* tetragonal SiS₂ (space group I4̄2d): LDA unit cell volume 249.2 Å³, number of formula units Z 4, volume per atom 20.77 Å³
* KAlO₂ (space group Fd3̄m): PBEsol+D3 unit cell volume 513.4 Å³, number of atoms in the cell 32
* MnFe2 (space group C2/m): PBEsol unit cell volume (6 atoms) 62.98 Å³, volume per atom 10.50 Å³
* Al₄As₃Bi (space group P4̄3m): PBEsol+D3(BJ) unit cell volume 194.1 Å³, number of atoms in the cell 8
* Sn₂S₃ (space group C2/m): LDA unit cell volume (Z = 2) 218.4 Å³
* zincblende GaSb (space group F4̄3m): LDA unit cell volume (8 atoms) 225.2 Å³, volume per atom 28.14 Å³
* ZrRh6Ga (space group P4/mmm): PBEsol unit cell volume 114.3 Å³, number of atoms in the cell 8
* ZrSnSe₄ (space group Imm2): r²SCAN unit cell volume (12 atoms) 333.4 Å³
* Sr₅Pt₂Sn (space group I4/mcm): PBEsol unit cell volume (Z = 4) 1007 Å³
* Zr₇Nb (space group P6̄m2): r²SCAN unit cell volume (Z = 1) 182.2 Å³, volume per atom 22.78 Å³
* BaIrO₃ (space group P6₃/mmc): HSE06 unit cell volume (Z = 2) 145.7 Å³, volume per atom 14.56 Å³
* La2InSn (space group Imma): r²SCAN unit cell volume 483.0 Å³, number of atoms in the cell 16
* Mg₃STe₂ (space group P3̄m1): r²SCAN unit cell volume 139.8 Å³, number of formula units Z 1
* PtRhNiAl3 (space group P4mm): r²SCAN+SOC unit cell volume 78.74 Å³, number of atoms in the cell 6, volume per atom 13.12 Å³
* La₂MgMnO₆ (space group R3̄): HSE06 unit cell volume (hexagonal axes, Z = 3) 346.8 Å³, volume per atom 11.56 Å³
* MoMnFeAl (space group F4̄3m): HSE06 unit cell volume 193.7 Å³, number of formula units Z 4, volume per atom 12.11 Å³